Calculated properties

| formula | space group | case | theory | plasma frequency of the conduction electrons [eV] |
|---|---|---|---|---|
| Ca4RuSi | P4/nmm | wavelength: 633, thickness: 10 | PBEsol, from the optical spectrum | 2.90 |
| TmTaB4 | #55 | - | r²SCAN, from the optical spectrum | 2.18 |
| Sc6SbSe5 | C2/m | - | r²SCAN, from the optical spectrum | 4.04 |